First-principles data

r2SCAN+rVV10 predicts that a GaSe/HfSSe van der Waals heterostructure has an E_bind of 13.03 meV Å⁻², an interface spacing of 3.527 Å and a potential step due to the interface dipole of -0.072 eV. r²SCAN gives Ba2SnOF6 (Cc) an average electron effective mass of 0.71 m₀. r2SCAN+rVV10 gives CeSe4Cl6 (P-1, #2) a V/N of 29.2 Å³ per atom. r2SCAN+U+rVV10 gives N2H8MoCl6 (C2/m, #12) a V/N of 14.0 Å³ per atom.